Simulation summary

According to DFT-r2SCAN, NiRuSe4 (P21/c, No. 14) has a relative change in cell parameter a (%) for a relative volume change of 1% of 0.36, a percent change in lattice parameter b per 1% change in volume of 0.32 and a Δc/c (%) per 1% ΔV/V of 0.32.

At the r2SCAN+U level, MnHf(SO4)3 (R3c, No. 161) shows a relative change in cell parameter a (%) for a relative volume change of 1% of 0.68 and a Δc/c (%) per 1% ΔV/V of -0.36.

At the DFT-r2SCAN level, Sc5Sb3S (P63/mcm, No. 193) shows a relative change in cell parameter a (%) for a relative volume change of 1% of 0.27 and a Δc/c (%) per 1% ΔV/V of 0.46.

At the DFT-r2SCAN level, AgCuCdSiS4 (I-4) shows a relative change in cell parameter a (%) for a relative volume change of 1% of 0.27 and a Δc/c (%) per 1% ΔV/V of 0.46.